Simulation summary

C<sub>10</sub>H<sub>10</sub>N<sub>4</sub> (P-1)
functional: r2SCAN+rVV10
energy of formation: 0.00 eV/atom

Mg2ZnSe2S (Cmc21), holes
functional: r2SCAN + SOC
Seebeck coefficient at 600 K (doping 1e+18 per cm³): 659 μV/K
Seebeck coefficient at 600 K (doping 1e+19 per cm³): 462 μV/K
Seebeck coefficient at 600 K (doping 1e+20 per cm³): 271 μV/K
Seebeck coefficient at 600 K (doping 1e+21 per cm³): 116 μV/K

V4CoNi3Si4 (Pmm2), at 8 GPa
functional: r2SCAN
longest distance from V to its first shell of neighbours: 2.948 Å
change in volume: -3.878 %

SrFeCoSi<sub>2</sub> (I-4m2)
functional: HSE06
calculated band gap: 0.00 eV

C<sub>4</sub>H<sub>12</sub>Cl<sub>4</sub>Se<sub>2</sub>Te (P2<sub>1</sub>/c)
functional: r2SCAN+rVV10
energy above hull: 27 meV/atom
cohesive energy: 3.45 eV/atom
density: 2.51 g/cm³
formation energy with spin-orbit coupling: -0.313 eV/atom

Heusler Co<sub>2</sub>MnGa, +1.6% [110] uniaxial strain
functional: PBEsol+DMFT
largest lasting moment of a d shell in the paramagnet: 3.292 μB
largest instantaneous moment of a d shell: 3.504 μB

ThNiSi (I4<sub>1</sub>md)
functional: r2SCAN
density: 9.09 g/cm³
energy above competing phases: -36 meV/atom
cohesive energy: 5.92 eV/atom
states at Fermi level: 0.76 per eV per atom

SrZn<sub>2</sub>Al<sub>5</sub> (Immm), (010) facet, film thickness 18.3 Å
functional: MACE-MPA-0 (machine-learned potential)
surface energy: 0.85 J/m2

VPtGe (P21/m), +1.5% biaxial strain in the (100) plane
functional: PBEsol
lowest optical phonon at the zone centre (negative if imaginary): 93.14 cm⁻¹

β-trisilicon tetranitride, C–O defect pair (C<sub>Si</sub>–O<sub>N</sub>)
functional: PBE0
transition level above valence band (+1/0): 3.64 eV
transition level above valence band (0/-1): 4.25 eV
transition level above valence band (-1/-2): 5.02 eV

SrFe<sub>3</sub>(PO<sub>4</sub>)<sub>3</sub> (Imma)
functional: r2SCAN+U
rms displacement at 298 K (P, a): 0.067 Å
rms displacement at 298 K (P, b): 0.064 Å
rms displacement at 298 K (P, c): 0.063 Å
rms displacement at 298 K (O, a): 0.087 Å
rms displacement at 298 K (O, b): 0.083 Å
rms displacement at 298 K (O, c): 0.083 Å

HfRhPtIn (I-4m2)
functional: PBEsol
lowest optical phonon at the zone centre (negative if imaginary): 106.6 cm⁻¹
resistivity from phonons at 300 K (in the basal plane): 39.12 μΩ cm
resistivity from phonons at 300 K (along c): 17.92 μΩ cm
electron-phonon coupling constant λ: 0.118
electrons' mean free path at 300 K: 17.95 nm